orthorhombic CoO3Tb / r²SCAN+U / field gradient Vzz (Co) -1.31 ×10²¹ V/m² / field gradient's asymmetry (Co) 0.98 / quadrupole coupling size (Co) 13.3 MHz / highest NQR line (Co) 2.55 MHz